{"compound": "simple cubic Sb", "method": "PBE+D3", "volume of the conventional unit cell [Å³]": 30.12, "number of atoms in the cell": 1}